DFT results

| formula | space group | functional | result |
|---|---|---|---|
| tetragonal Ni₃Pt₂ | I4/mmm | r2SCAN | magnetic moment 0.59 μB/atom |
| tetragonal Cu₃GaLa₂Sn₄ | P4̄m2 | r2SCAN | gallium 4s occupation number per atom 1.1; occupied Ga 4s band center relative to the Fermi level -7.24 eV; gallium 4p occupation number per atom 2.2; occupied Ga 4p band center relative to the Fermi level -4.21 eV; tin 5s occupation number per atom 1.4; occupied Sn 5s band center relative to the Fermi level -7.88 eV |